Simulation summary

[DFT (r2SCAN)] cubic perovskite LaGaO3: energy above hull = 40 meV/atom, cohesive energy = 5.98 eV/atom, density = 7.31 g/cm³ [experimental value: LaGaO3 (perovskite, Pnma): density 7.208 g/cm³ (from unit-cell volume)]
[DFT (r2SCAN)] tantalum iron arsenide (TaFeAs) (space group F-43m): energy above hull = 53 meV/atom, cohesive energy = 5.53 eV/atom, density = 11.43 g/cm³, formation energy with spin-orbit coupling = -0.367 eV/atom
[DFT (r2SCAN)] Na2Cr2SbS6 (space group C2/m): energy above hull = 1 meV/atom, cohesive energy = 3.67 eV/atom, density = 3.40 g/cm³, formation energy with spin-orbit coupling = -0.992 eV/atom
[r²SCAN+rVV10] thallium mercury bromide (Tl2HgBr8) (space group C2/m): energy above hull = 53 meV/atom, cohesive energy = 2.09 eV/atom, density = 5.63 g/cm³, formation energy with spin-orbit coupling = -0.505 eV/atom
[r²SCAN+U+rVV10] Tl2VI2Br4 (space group Immm): energy above hull = 79 meV/atom, density = 5.94 g/cm³, formation energy with spin-orbit coupling = -0.727 eV/atom
[r²SCAN+U+rVV10] VN2F4 (space group P2/m): energy above hull = 39 meV/atom, density = 2.48 g/cm³
[DFT (r2SCAN)] SrEuCu2Se2F2 (space group P4mm): energy above hull = 21 meV/atom, cohesive energy = 4.55 eV/atom, density = 6.52 g/cm³
[DFT (r2SCAN)] Cd(BH4)2 (space group P4_2nm): energy above hull = 34 meV/atom, cohesive energy = 2.95 eV/atom, density = 2.26 g/cm³
[DFT (r2SCAN)] Y2MnN3 (space group Immm): energy above hull = 28 meV/atom, cohesive energy = 5.78 eV/atom, density = 5.92 g/cm³
[DFT (r2SCAN)] lithium iridium fluoride (LiIrF6) (space group R-3): energy above hull = 0.0 meV/atom, cohesive energy = 3.84 eV/atom, density = 5.29 g/cm³, formation energy with spin-orbit coupling = -2.123 eV/atom
[r²SCAN+rVV10] thallium protactinium neptunium selenide (Tl2PaNp2Se6) (space group C2/m): energy above hull = 35 meV/atom, cohesive energy = 4.84 eV/atom, density = 7.43 g/cm³, formation energy with spin-orbit coupling = -1.331 eV/atom
[DFT (r2SCAN)] cesium hafnium oxide (Cs2Hf2O5) (space group C2/m): energy above hull = 39 meV/atom, cohesive energy = 6.17 eV/atom, density = 6.38 g/cm³, formation energy with spin-orbit coupling = -3.024 eV/atom
[r²SCAN+rVV10] ordered BPNBr2Cl3 (space group Cmce): energy above hull = 53 meV/atom, cohesive energy = 3.48 eV/atom, density = 2.71 g/cm³ [experimental value: BPNBr2Cl3 (orthorhombic): density 2.624 g/cm³ (X-ray density)]
[r²SCAN+U] NiB2O4 (space group C2/c): energy above hull = 0.0 meV/atom, density = 4.46 g/cm³
[r²SCAN+rVV10] K2ZnSbH (space group P2_1/m): energy above hull = 21 meV/atom, cohesive energy = 2.17 eV/atom, density = 3.13 g/cm³, formation energy with spin-orbit coupling = -0.437 eV/atom
[r²SCAN+rVV10] C10H18AuClCuN4O4 (space group C2221): energy above hull = 423 meV/atom, cohesive energy = 4.18 eV/atom, density = 2.38 g/cm³, formation energy with spin-orbit coupling = -0.107 eV/atom
[r²SCAN+rVV10] C14H7NaO8 (space group P-1): energy above hull = 170 meV/atom, cohesive energy = 5.56 eV/atom, density = 1.90 g/cm³
[r²SCAN+rVV10] Sr4Sb2S (space group Cmce): energy above hull = 78 meV/atom, cohesive energy = 3.88 eV/atom, density = 4.08 g/cm³, formation energy with spin-orbit coupling = -1.531 eV/atom
[DFT (r2SCAN)] rubidium nickel cobalt sulfide (Rb2NiCo2S4) (space group Fmmm): energy above hull = 38 meV/atom, cohesive energy = 3.86 eV/atom, density = 3.95 g/cm³
[r²SCAN+rVV10] cesium yttrium bismuth selenide (Cs3Y2BiSe6) (space group C2/m): energy above hull = 0.0 meV/atom, cohesive energy = 4.15 eV/atom, density = 5.36 g/cm³, formation energy with spin-orbit coupling = -1.646 eV/atom
[DFT (r2SCAN)] intermetallic Nb2RuPtSn2 (space group I-42d): energy above hull = 0.0 meV/atom, cohesive energy = 5.76 eV/atom, density = 9.98 g/cm³, formation energy with spin-orbit coupling = -0.528 eV/atom
[r²SCAN+U+rVV10] In2Cr3F8 (space group P-1): energy above hull = 148 meV/atom, density = 4.08 g/cm³
[r²SCAN+rVV10] lanthanum palladium chloride (La7PdCl12) (space group P-1): energy above hull = 75 meV/atom, cohesive energy = 4.81 eV/atom, density = 4.22 g/cm³
[r²SCAN+rVV10] rubidium americium chloride (Rb2AmCl6) (space group I4/m): energy above hull = 14 meV/atom, cohesive energy = 3.51 eV/atom, density = 3.87 g/cm³, formation energy with spin-orbit coupling = -2.186 eV/atom